Simulation summary

caesium hexafluorohafnate [P-3m1] was studied in rVV10, where its unit cell volume equals 173.3 Å³ and its number of atoms in the cell equals 9.
Ra2NaO6Br [Fm-3m] was studied in TM, where its unit cell volume (Z = 4) equals 578.2 Å³ and its volume per atom equals 14.46 Å³.
Pd3NaH2 [P-3m1] was studied in r2SCAN+rVV10, where its cell volume V equals 71.88 Å³ and its number of formula units Z equals 1.
rock-salt mercury(II) selenide [Fm-3m] was studied in DFT (PBEsol), where its unit cell volume (8 atoms) equals 182.2 Å³.
hexagonal manganese monoarsenide was studied in r2SCAN0, where its unit cell volume (Z = 2) equals 75.36 Å³ and its volume per atom equals 18.84 Å³.
Within HSEsol, InFe4Hf3 [C2/m] is found to have a unit-cell volume of 233.3 Å³ and a number of atoms in the cell of 16.
Ru2GeSi [Fm-3m] was studied in DFT (PBEsol), where its unit cell volume equals 206.4 Å³, its number of formula units Z equals 4 and its volume per atom equals 12.90 Å³.
ordered In0.5Ga0.5N [Cm] was studied in GFN1-xTB (tight binding), where its unit cell volume equals 356.9 Å³ and its number of atoms in the cell equals 24.
Within r2SCAN+D3(BJ), Bi2Y2AsCl [P3m1] is found to have a cell volume of 357.7 Å³ and a number of formula units Z of 2.
Within vdW-DF2, IrPtGe2 [Pmc21] is found to have a unit-cell volume (Z = 2) of 147.7 Å³.
NiPt2Si [Fmmm] was studied in PET-OMat-S (machine-learned potential), where its cell volume equals 435.4 Å³, its number of atoms in the cell equals 32 and its volume per atom equals 13.61 Å³.
Be6Te5O [P31m] was studied in DFT (PBEsol), where its conventional cell volume (Z = 1) equals 225.2 Å³.